Simulation summary

At the the bands' velocities (r2SCAN, with PBEsol's spin-orbit correction) level, GaSnO$_2$ (R$\bar{3}$m) shows a plasma energy in r2SCAN of 6.59 eV.